Calculated properties

Calculations on BaZnGa2 intermetallic [#63] with PET-OMAD-S (machine-learned potential) yield a shear modulus (Hill average) of 19.20 GPa, a Young's modulus (Hill average) of 49.89 GPa, a Poisson's ratio (Hill average) of 0.300, a longitudinal speed of sound in a polycrystal of 3.322 km/s, a transverse speed of sound in a polycrystal of 1.777 km/s and an elastic Debye temperature of 206.7 K. With r2SCAN, we obtain for a vacancy–N defect pair (VAl–NO) in rhombohedral perovskite lanthanum aluminate a binding energy (positive if they attract) (N_O(+3) + v_Al(-2) → N_O–v_Al(+1)) of 5.27 eV, a binding energy (positive if they attract) (N_O(0) + v_Al(-3) → N_O–v_Al(-3)) of -0.08 eV and a binding energy (positive if they attract) (N_O(-1) + v_Al(-3) → N_O–v_Al(-4)) of -0.94 eV. Calculations on a zinc selenide (110) (F-43m)/barium stannate (110) (Pm-3m) stack, fit 4 with r2SCAN+rVV10 yield a work of separation of 0.634 J/m², a shortest distance across of 1.79 Å and an interface dipole of -0.145 eV. With r2SCAN, we obtain for a disordered solid solution of Sc0.208Lu1.792O3 [#206] a mean nearest neighbour distances (Sc–O) of 2.16 Å and a mean nearest neighbour distances (Lu–O) of 2.23 Å. Calculations on Sb substituting for Te in Cu3NbSe3Te [R3m] (1 in 4) with HSE06 yield a calculated widest gap near the Fermi level of 1.603 eV and a calculated gap between filled and empty levels of 0.000 eV. With r2SCAN+rVV10, we obtain for SiP2S6 [#146] an electron mass (in the ab plane) of 0.47 m_e and an electron mass (along c) of 0.59 m_e. Calculations on the lanthanum scandium silicide La2ScSi [#139] with r2SCAN yield an energy of formation of -0.50 eV/atom. With r2SCAN+U, we obtain for In3CrF6 [P4/mnc] a field gradient Vzz (Cr) of 0.015 ×10²¹ V/m², a field gradient's asymmetry (Cr) of 0.00, a quadrupole coupling size (Cr) of 0.055 MHz and a highest NQR line (Cr) of 0.028 MHz. Calculations on Fm-3m NbC(100) on Pmmn RuB2(001) with r2SCAN+rVV10 yield a work of separation of 2.49 J/m², a shortest distance across of 2.24 Å and a contact potential of 0.0254 eV. Calculations on the (001) facet of magnesium germanium arsenide (MgGeAs2) [#122] (outermost layer half a plane of As, subsurface MgGe) with r2SCAN yield an outer atoms move out from slab middle (As) of 0.13 Å. With PET-OMAD-S (machine-learned potential), we obtain for the hafnium zirconium carbide Hf2Zr2C [#123] ((1,1) superlattice) a bulk modulus of 128 GPa. With SevenNet-l3i5 (machine-learned potential), we obtain for SrNiZnSi [R3m] a lowest optical phonon at the zone centre (negative if imaginary) of 92.14 cm⁻¹.